| Formula | Symmetry | Method | Result |
|---|---|---|---|
| orthorhombic Pr2ThS5 | Pnma | DFT-r2SCAN | elastic constant (C11) 106 GPa; elastic constant (C12) 52.7 GPa; elastic constant (C13) 46.8 GPa; elastic constant (C22) 149 GPa; elastic constant (C23) 51.8 GPa; elastic constant (C33) 126 GPa |
| trigonal VMoTeSe3 | P3m1 | r2SCAN+rVV10 | elastic constant (C11) 144 GPa; elastic constant (C12) 34.4 GPa; elastic constant (C13) 16.4 GPa; elastic constant (C33) 45.6 GPa; elastic constant (C44) 13.1 GPa; elastic constant (C14) -0.3 GPa |
| triclinic CuC5N2H5I | P-1 | r2SCAN+rVV10 | elastic constant (C24) -14.2 GPa; elastic constant (C25) 6.2 GPa; elastic constant (C26) -5.8 GPa; elastic constant (C34) -27.9 GPa; elastic constant (C35) 9.4 GPa; elastic constant (C36) -7.5 GPa |
| Bi2MgTiO6 | P1 | DFT-r2SCAN | elastic constant (C44) 39.4 GPa; elastic constant (C55) 38.4 GPa; elastic constant (C66) 39.8 GPa; elastic constant (C14) -0.9 GPa; elastic constant (C15) 15.9 GPa; elastic constant (C16) -4.0 GPa |
| C8H8BiCl3N4 | P-1 | r2SCAN+rVV10 | elastic constant (C11) 29.2 GPa; elastic constant (C12) 13.7 GPa; elastic constant (C13) 11.3 GPa; elastic constant (C22) 27.0 GPa; elastic constant (C23) 11.5 GPa; elastic constant (C33) 19.9 GPa |
| CuZn2In | P21/m | DFT-r2SCAN | elastic constant (C46) -0.8 GPa |
| monoclinic Ca2InMoO6 | C2/m | r2SCAN+U | elastic constant (C46) -6.8 GPa |
| hexagonal Mg3NiIn3Ge2 | P-62m | DFT-r2SCAN | elastic constant (C11) 115 GPa; elastic constant (C12) 55.3 GPa; elastic constant (C13) 41.4 GPa; elastic constant (C33) 103 GPa; elastic constant (C44) 26.9 GPa |
| tetragonal Y2MnInC | P4/mmm | DFT-r2SCAN | elastic constant (C11) 190 GPa; elastic constant (C12) 15.8 GPa; elastic constant (C13) 53.2 GPa; elastic constant (C33) 166 GPa; elastic constant (C44) 73.0 GPa; elastic constant (C66) 36.3 GPa |
| monoclinic Y5Pt2O12 | C2/m | DFT-r2SCAN | elastic constant (C46) 3.1 GPa |
| kermesite (Sb2OS2) | - | r2SCAN+rVV10 | elastic constant (C24) 7.9 GPa; elastic constant (C25) 2.1 GPa; elastic constant (C26) -16.2 GPa; elastic constant (C34) 3.1 GPa; elastic constant (C35) 4.7 GPa; elastic constant (C36) -0.8 GPa |
| orthorhombic YNiPb | Pnma | DFT-r2SCAN | elastic constant (C11) 144 GPa; elastic constant (C12) 43.1 GPa; elastic constant (C13) 54.5 GPa; elastic constant (C22) 147 GPa; elastic constant (C23) 100 GPa; elastic constant (C33) 144 GPa |